First-principles data

Cr1 Na1 O2 (C2/m, No. 12)
functional: PBE+U
total magnetic moment: 0.00 μB per formula unit

Au1 S2 W1 (P63/mmc, No. 194)
functional: DFT (PBE)
net moment per formula unit: 0.00 μB

Li2 O10 Sr2 Ta3 (I4/mmm, No. 139)
functional: DFT (r2SCAN)
net moment per formula unit: 0.00 μB

Co3 Ni1 Pt2 (P3m1, No. 156)
functional: OFR2
remark: another spin order may be lower
magnetic moment: 6.68 μB/formula unit

O6 Pb1 Ru2 Sn1 (P4/mmm, No. 123)
functional: DFT (r2SCAN)
remark: doubtful; another spin order may be lower
net moment per formula unit: 3.84 μB

GdPd (Cmcm)
functional: rVV10
remark: in its own antiferromagnetic order
total magnetic moment: 0.00 μB/formula unit

Ag2 Ba5 P1 (C2/c, No. 15)
functional: DFT (r2SCAN)
total magnetic moment: 0.00 μB per formula unit

Ag1 Br6 Cs2 Sc1 (Fm-3m, No. 225)
functional: r²SCAN+rVV10
magnetic moment: 0.00 μB/formula unit

Fe4 Mn1 Pd1 Pt2 (Pmmm, No. 47)
functional: DFT (PBEsol)
remark: another spin order may be lower
total spin moment: 15.54 μB/formula unit

Sn3Ge5Si2O20 (Cmm2)
functional: HSEsol
total magnetic moment per formula unit: 0.00 μ_B

Cu1 Sb2 (Pa-3, No. 205)
functional: DFT (PBEsol)
total spin moment: 0.00 μB per formula unit

Pa1 Se6 Tl8 (R-3, No. 148)
functional: r²SCAN+rVV10
magnetic moment per formula unit: 1.00 μB